DFT results

formula; symmetry; theory; net moment [μB per atom]
orthorhombic F4 Fe1 Li1; Cmmm, #65; r2SCAN+rVV10; 0.00
rhombohedral O10 Pa4 Th1; R-3m, #166; DFT-r2SCAN; 0.00
orthorhombic B2 Co1 Fe1; Amm2, #38; DFT-r2SCAN; 0.29
monoclinic O20 Sn9 Ti1; C2/m, #12; DFT-r2SCAN; 0.00
rhombohedral In1 O6 Sc3; R-3, #148; DFT-r2SCAN; 0.00
trigonal Ag1 Cd2 F9 Rb3; P-3m1, #164; DFT-r2SCAN; 0.07
orthorhombic As2 O5; Pnna, #52; DFT-HSE06; 0.00
tetragonal Mg1 Sc9 Zr2; P4/mmm, #123; DFT-r2SCAN; 0.15
trigonal As1 Cu11; P-3m1, #164; DFT-r2SCAN; 0.00
TiRhCoIn; I-4m2; DFT-HSE06; 0.00
monoclinic C16H12CoO6; P2_1/c, #14; r2SCAN+rVV10; 0.00
monoclinic Cd1 Se6 Tl2 U2; C2/m, #12; r2SCAN+rVV10; 0.00
rhombohedral Cu1 Ni3; R-3m, #166; DFT-r2SCAN; 0.40
LaPt2; P6/mmm; DFT-r2SCAN; 0.10
tetragonal ZnF2; -; r2SCAN+rVV10; 0.00
trigonal HfMo2O8; P-3m1, #164; DFT-HSE06; 0.00